Ni<sub>5</sub>SiB (space group P4/mmm, No. 123) by DFT-r2SCAN -> conventional cell volume (7 atoms) 69.44 Å³
Al<sub>4</sub>NiCoRh<sub>2</sub> (space group P4mm, No. 99) by HSE12 -> conventional cell volume (8 atoms) 99.90 Å³, volume per atom 12.49 Å³
Ni<sub>2</sub>RuPdGe<sub>2</sub>Si<sub>2</sub> (space group Pm, No. 6) by PET-OMat-S (machine-learned potential) -> conventional cell volume (Z = 2) 223.1 Å³, volume per atom 13.94 Å³
rutile TiO2 (space group P42/mnm) by SevenNet-l3i5 (machine-learned potential) -> conventional cell volume 64.21 Å³, number of formula units Z 2
ScRuIn (space group I4mm) by DFT-r2SCAN -> conventional cell volume 108.5 Å³, number of atoms in the cell 6
LaAlBr6 (space group C2/c) by DFT-r2SCAN -> conventional cell volume 1387 Å³, number of formula units Z 4
Si<sub>8</sub>C<sub>6</sub>SnGe (space group Pm, No. 6) by PET-OMat-S (machine-learned potential) -> conventional cell volume 207.2 Å³, number of atoms in the cell 16, volume per atom 12.95 Å³
Ga<sub>5</sub>YLa<sub>4</sub> (space group P4/mmm, No. 123) by r²SCAN+SOC -> conventional cell volume 259.4 Å³, number of atoms in the cell 10
ZnMgGe<sub>2</sub>O<sub>6</sub> (space group Cm, No. 8) by MACE-MPA-0 (machine-learned potential) -> conventional cell volume 223.5 Å³, number of atoms in the cell 20
ordered Sn<sub>0.6</sub>Ge<sub>0.4</sub> (space group Imma, No. 74) by DFT-r2SCAN -> conventional cell volume 603.1 Å³, number of atoms in the cell 20
Ga<sub>2</sub>SrBa<sub>3</sub> (space group Pmc2<sub>1</sub>, No. 26) by DFT-r2SCAN -> conventional cell volume 474.6 Å³, number of formula units Z 2, volume per atom 39.55 Å³
Sn<sub>2</sub>NiFe<sub>9</sub> (space group Cmmm, No. 65) by MACE-MPA-0 (machine-learned potential) -> conventional cell volume 316.3 Å³, number of formula units Z 2
HgMgNa<sub>2</sub>F<sub>6</sub> (space group R3, No. 146) by DFT-r2SCAN -> conventional cell volume (hexagonal axes) 397.2 Å³, number of formula units Z 3
B1 NbC by DFT-PBEsol -> conventional cell volume (Z = 4) 87.92 Å³, volume per atom 10.99 Å³
AlCuSiTe<sub>4</sub> (space group I-4, No. 82) by r²SCAN+rVV10 -> conventional cell volume (Z = 2) 398.7 Å³, volume per atom 28.48 Å³
CdCaO<sub>2</sub> (space group Pnma, No. 62) by DFT-r2SCAN -> conventional cell volume 218.3 Å³, number of formula units Z 4